Calculated properties

DyPtGa (Pnma) by DFT-PBEsol → fully quasi-harmonic average linear thermal expansivity at 300 K using the PBEsol functional 12.1 10⁻⁶/K, degree of cancellation of the positive part of the thermal expansion by negative-γ phonon modes at 300 K with the PBEsol functional 0.0 %
scheelite LuPO4 by PBEsol, fully quasi-harmonic → fully quasi-harmonic average linear thermal expansivity at 300 K using the PBEsol functional 7.7 10⁻⁶/K; vs lab value: LuPO4 (zircon, I41/amd): linear thermal expansion coefficient = 6.2 10⁻⁶/K (293 to 1273 K, dilatometer)
GdAcO3 (Pnma) by PBEsol, fully quasi-harmonic → fully quasi-harmonic average linear thermal expansivity at 300 K using the PBEsol functional 6.9 10⁻⁶/K
rhombohedral ZnSnB2O6 (R-3, #148) by PBEsol, fully quasi-harmonic → fully quasi-harmonic average linear thermal expansivity at 300 K using the PBEsol functional 7.2 10⁻⁶/K
Pd3TlH (Pm-3m) by DFT-PBEsol → fully quasi-harmonic average linear thermal expansivity at 300 K using the PBEsol functional 19.9 10⁻⁶/K, magnitude ratio of negative to positive mode contributions to the CTE at 300 K (PBEsol) 0.0 %
La3Y (Pm-3m) by DFT-PBEsol → fully quasi-harmonic average linear thermal expansivity at 300 K using the PBEsol functional 7.3 10⁻⁶/K, magnitude ratio of negative to positive mode contributions to the CTE at 300 K (PBEsol) 9 %
orthorhombic Al8Au (Cmmm, #65) by DFT-PBEsol → fully quasi-harmonic average linear thermal expansivity at 300 K using the PBEsol functional 19.5 10⁻⁶/K, magnitude ratio of negative to positive mode contributions to the CTE at 300 K (PBEsol) 0.0 %, mismatch in average coefficient of linear thermal expansion (CLTE) at 300 K against a reference of 21 × 10⁻⁶/K (PBEsol) 3.4 10⁻⁶/K
cubic Sn4Ni8ScTm3 (Pm-3m, #221) by DFT-PBEsol → fully quasi-harmonic average linear thermal expansivity at 300 K using the PBEsol functional 18.3 10⁻⁶/K, degree of cancellation of the positive part of the thermal expansion by negative-γ phonon modes at 300 K with the PBEsol functional 0.0 %
tetragonal CdAu2Y2 (P4/mbm, #127) by DFT-PBEsol → fully quasi-harmonic average linear thermal expansivity at 300 K using the PBEsol functional 14.6 10⁻⁶/K, magnitude ratio of negative to positive mode contributions to the CTE at 300 K (PBEsol) 2 %, mismatch in average coefficient of linear thermal expansion (CLTE) at 300 K against a reference of 21 × 10⁻⁶/K (PBEsol) 7.6 10⁻⁶/K
rhombohedral Zr7B10N2 (R-3m, #166) by DFT-PBEsol → fully quasi-harmonic average linear thermal expansivity at 300 K using the PBEsol functional 5.2 10⁻⁶/K, magnitude ratio of negative to positive mode contributions to the CTE at 300 K (PBEsol) 0.0 %
cubic Zn2Ta (Fd-3m, #227) by DFT-PBEsol → fully quasi-harmonic average linear thermal expansivity at 300 K using the PBEsol functional 11.3 10⁻⁶/K, degree of cancellation of the positive part of the thermal expansion by negative-γ phonon modes at 300 K with the PBEsol functional 0.0 %
rhombohedral Ni4H5 (R-3m, #166) by DFT-PBEsol → fully quasi-harmonic average linear thermal expansivity at 300 K using the PBEsol functional 20.9 10⁻⁶/K, magnitude ratio of negative to positive mode contributions to the CTE at 300 K (PBEsol) 0.0 %